formula  space group  functional  magnetic moment [μB per formula unit]
tetragonal PbICl  P4/nmm  r2SCAN+rVV10  0.00